Calculated properties

Within r²SCAN, ordered BeGeAs1.5P0.5 [C2, #5] (remark: without LO-TO splitting) is found to have a maximum zone-center phonon frequency (no LO-TO splitting) of 569 cm^-1.
Within HSE, AgZnInS3 [Cm] (remark: without LO-TO splitting) is found to have a maximum zone-center phonon frequency (no LO-TO splitting) of 351 cm^-1.
Ta2FeB2 [P4/mbm] was studied in r²SCAN (remark: without LO-TO splitting), where its maximum zone-center phonon frequency (no LO-TO splitting) equals 746 cm^-1.
Ca3SbN [Pm-3m, #221] was studied in r²SCAN (remark: without LO-TO splitting), where its maximum zone-center phonon frequency (no LO-TO splitting) equals 322 cm^-1.
Within GGA-PBEsol, AlCuNiNb [F-43m, #216] (remark: without LO-TO splitting) is found to have a maximum zone-center phonon frequency (no LO-TO splitting) of 290 cm^-1.
InAl4Sb3As2 [R3m] (on the lattice of GaAl4Sb3As2) was studied in GGA-PBEsol (remark: without LO-TO splitting), where its maximum zone-center phonon frequency (no LO-TO splitting) equals 375 cm^-1.
Within GGA-PBEsol, VRh2Ni [P4/mmm] (on the lattice of TiRh2Ni) (remark: without LO-TO splitting) is found to have a maximum zone-center phonon frequency (no LO-TO splitting) of 239 cm^-1.
V2O5H2 [C2/m, #12] was studied in r2SCAN+U+rVV10 (remark: without LO-TO splitting), where its maximum zone-center phonon frequency (no LO-TO splitting) equals 2922 cm^-1.
Within GGA-PBEsol, Pt3Mn [Pm-3m, #221] (on the lattice of MnFe3) (remark: without LO-TO splitting) is found to have a maximum zone-center phonon frequency (no LO-TO splitting) of 434 cm^-1.
IrHfSi [Pnma, #62] was studied in GGA-PBEsol (remark: without LO-TO splitting), where its maximum zone-center phonon frequency (no LO-TO splitting) equals 408 cm^-1.
Within r²SCAN, CdZnMg4S6 [C2/m, #12] (at 5 GPa) (remark: without LO-TO splitting) is found to have a maximum zone-center phonon frequency (no LO-TO splitting) of 401 cm^-1.
Ba2AgTeO6 [I4/m] was studied in r²SCAN (remark: without LO-TO splitting), where its maximum zone-center phonon frequency (no LO-TO splitting) equals 667 cm^-1.
Within GGA-PBEsol, PbN3Cl [P21/m] (+1.6% uniaxial strain along [001]) (remark: without LO-TO splitting) is found to have a maximum zone-center phonon frequency (no LO-TO splitting) of 2084 cm^-1.
BaBOF3 [P2_1/c, #14] was studied in r²SCAN (remark: without LO-TO splitting), where its maximum zone-center phonon frequency (no LO-TO splitting) equals 1236 cm^-1.
AlPtO2 [R-3m, #166] was studied in rVV10 (remark: without LO-TO splitting), where its maximum zone-center phonon frequency (no LO-TO splitting) equals 743 cm^-1.
Within PET-OMat, harmonic, on a structure that the potential relaxed and DFT didn't, stibnite Sb2S3 [Pnma, #62] (remark: without LO-TO splitting) is found to have a maximum zone-center phonon frequency (no LO-TO splitting) of 331 cm^-1.
Within r²SCAN, AlBN2 [P3m1, #156] (remark: without LO-TO splitting) is found to have a maximum zone-center phonon frequency (no LO-TO splitting) of 1023 cm^-1.
Within GGA-PBEsol, CdCuLuAs2 [P3m1, #156] (remark: without LO-TO splitting) is found to have a maximum zone-center phonon frequency (no LO-TO splitting) of 229 cm^-1.
Within r²SCAN, CaNaRbH4 [I4mm, #107] (remark: without LO-TO splitting) is found to have a maximum zone-center phonon frequency (no LO-TO splitting) of 1274 cm^-1.
SrCuSeF [P4/nmm] (+2% uniaxial strain along [110], other dimensions held) was studied in GGA-PBEsol (remark: without LO-TO splitting), where its maximum zone-center phonon frequency (no LO-TO splitting) equals 298 cm^-1.
Within r²SCAN, Al4NP2Bi [Pmm2, #25] (on the lattice of Ga4NP2Bi) (remark: without LO-TO splitting) is found to have a maximum zone-center phonon frequency (no LO-TO splitting) of 490 cm^-1.
ZrHf2Sc9 [Immm, #71] (-2.25% uniaxial strain along [010]) was studied in GGA-PBEsol (remark: without LO-TO splitting), where its maximum zone-center phonon frequency (no LO-TO splitting) equals 211 cm^-1.
Within r2SCAN+rVV10, Zn2CuSbSe4 [I-42m, #121] (remark: has imaginary modes; without LO-TO splitting) is found to have a maximum zone-center phonon frequency (no LO-TO splitting) of 212 cm^-1.
K2CeP2O8 [I4_1/amd, #141] was studied in r²SCAN (remark: has imaginary modes; without LO-TO splitting), where its maximum zone-center phonon frequency (no LO-TO splitting) equals 1142 cm^-1.
Sr2ScNbO6 [R-3] was studied in r2SCAN+D3(BJ)-ATM (remark: without LO-TO splitting), where its maximum zone-center phonon frequency (no LO-TO splitting) equals 828 cm^-1.
Within HISS, TiMoN [P4/nmm] (remark: without LO-TO splitting) is found to have a maximum zone-center phonon frequency (no LO-TO splitting) of 660 cm^-1.
Sn2TiO4 [P42/mbc] was studied in r²SCAN (remark: without LO-TO splitting), where its maximum zone-center phonon frequency (no LO-TO splitting) equals 653 cm^-1.
SnPdRhHf [F-43m, #216] was studied in LDA (remark: without LO-TO splitting), where its maximum zone-center phonon frequency (no LO-TO splitting) equals 160 cm^-1.